tetragonal LaScCu2O2Te2 (P4mm, tetragonal) was studied in SevenNet-l3i5 (machine-learned potential), where its cell volume V equals 153.3 Å³ and its number of formula units Z equals 1.
TaNiSi (P-62m) was studied in SevenNet-l3i5 (machine-learned potential), where its cell volume V (9 atoms) equals 122.2 Å³ and its volume per atom equals 13.57 Å³.
Within r2SCAN+rVV10, SrSn<sub>2</sub>S<sub>3</sub> (Imm2, #44) is found to have a cell volume V (Z = 2) of 309.0 Å³.
Within r2SCAN, ScHf<sub>7</sub>Au<sub>8</sub>In<sub>8</sub> (F-43m, #216) is found to have a cell volume V of 2135 Å³, a number of atoms in the cell of 96 and a volume per atom of 22.24 Å³.
Within r2SCAN, Mg<sub>4</sub>HgSeTe<sub>4</sub> (I-4, #82) (remark: doubtful) is found to have a cell volume V of 647.4 Å³, a number of formula units Z of 2 and a volume per atom of 32.37 Å³.
Within optB86b-vdW, alpha-germanium(II) sulfide is found to have a cell volume V (Z = 4) of 169.2 Å³.
ordered InP<sub>0.5</sub>As<sub>0.5</sub> (P-4m2, #115) was studied in PBEsol, where its cell volume V equals 106.9 Å³ and its number of atoms in the cell equals 4.
LaYSe<sub>4</sub> (C2/m, #12) was studied in HISS, where its cell volume V (Z = 4) equals 680.2 Å³ and its volume per atom equals 28.34 Å³.
Cu<sub>6</sub>Cd<sub>6</sub>Al<sub>5</sub>GeS<sub>18</sub> (Pm, #6) was studied in HSEsol, where its cell volume V (Z = 2) equals 1459 Å³.
Within MACE-MPA-0 (machine-learned potential), ordered Mg<sub>0.25</sub>Cd<sub>0.25</sub>Zn<sub>0.5</sub>O (Amm2, #38) is found to have a cell volume V (16 atoms) of 225.1 Å³.
ZrSiO4 (P321) was studied in rigid-ion Morse (force field), where its cell volume V (12 atoms) equals 256.0 Å³.
Within PET-OMat-S+D3(BJ) (machine-learned potential), Cd4Hg2SeSTe4 (C222) is found to have a cell volume V of 770.1 Å³ and a number of atoms in the cell of 24.
Within PET-MAD-S 1.6 (machine-learned potential), diarsenic tritelluride (As<sub>2</sub>Te<sub>3</sub>) (R-3c, #167) is found to have a cell volume V (hexagonal axes) of 936.8 Å³ and a number of atoms in the cell of 30.
Within PBEsol, yttrium orthoarsenate (YAsO<sub>4</sub>) (I4<sub>1</sub>/amd, #141) is found to have a cell volume V (24 atoms) of 262.8 Å³.
Within PBEsol, TaAg<sub>3</sub> (P4/nmm, #129) is found to have a cell volume V of 134.6 Å³, a number of formula units Z of 2 and a volume per atom of 16.83 Å³.
Within r2SCAN, HfNbC<sub>2</sub> (P4/mmm, #123) is found to have a cell volume V (4 atoms) of 47.17 Å³.
Within r2SCAN, AgAl<sub>3</sub>As<sub>2</sub>Se<sub>2</sub> (P-4m2, #115) is found to have a cell volume V of 190.1 Å³, a number of atoms in the cell of 8 and a volume per atom of 23.76 Å³.
SrCa2Ga9 (R-3m) was studied in LDA, where its cell volume V (hexagonal axes, 36 atoms) equals 697.0 Å³ and its volume per atom equals 19.36 Å³.
Within r2SCAN, Pb<sub>2</sub>CaNP (P4/mmm, #123) is found to have a cell volume V (5 atoms) of 115.2 Å³.
Tl2CeAg2S4 (C2/m) was studied in HSE06, where its cell volume V equals 446.4 Å³, its number of atoms in the cell equals 18 and its volume per atom equals 24.80 Å³.
ZnInGeAs3 (Cm) was studied in r2SCAN, where its cell volume V (12 atoms) equals 294.2 Å³.
SiO2 (P6322) was studied in PBEsol, where its cell volume V equals 191.5 Å³ and its number of formula units Z equals 4.
Sc<sub>2</sub>Ru<sub>5</sub>GaB<sub>2</sub> (P4/mbm, #127) was studied in r2SCAN, where its cell volume V equals 261.4 Å³ and its number of atoms in the cell equals 20.
Within MACE-MPA-0+D3(BJ) (machine-learned potential), La<sub>2</sub>Si<sub>3</sub>O<sub>9</sub> (P6<sub>3</sub>/m, #176) is found to have a cell volume V (Z = 2) of 402.9 Å³ and a volume per atom of 14.39 Å³.
BaY2NiO5 (Immm) was studied in r2SCAN, where its cell volume V equals 245.2 Å³ and its number of atoms in the cell equals 18.
ordered In<sub>0.8</sub>Al<sub>0.2</sub>N (C2/m, #12) was studied in PBEsol, where its cell volume V (20 atoms) equals 234.1 Å³ and its volume per atom equals 11.70 Å³.
TlCoAlF<sub>6</sub> (P321, #150) was studied in PBE+U, where its cell volume V (27 atoms) equals 380.4 Å³.
Within r2SCAN, SnSi<sub>5</sub>C<sub>6</sub> (C2, #5) is found to have a cell volume V (24 atoms) of 267.3 Å³.
Within rev-vdW-DF2, TiSeTe (P-6m2) is found to have a cell volume V (Z = 2) of 146.3 Å³.
åkermanite-type Ba<sub>2</sub>CoGe<sub>2</sub>O<sub>7</sub> was studied in PBE+U, where its cell volume V equals 402.5 Å³ and its number of atoms in the cell equals 24.
AlP (Pm-3n) was studied in HSE06, where its cell volume V equals 304.7 Å³, its number of formula units Z equals 6 and its volume per atom equals 25.39 Å³.
CaMgPH (P4/nmm, #129) was studied in PET-OMAD-S (machine-learned potential), where its cell volume V equals 134.1 Å³ and its number of formula units Z equals 2.